DFT results

formula	symmetry	theory	unit cell volume (Z = 4) [Å³]	volume per atom [Å³]
K4BaU3O12 (potassium barium uranium oxide)	Fmm2	r2SCAN+rVV10	1465	18.31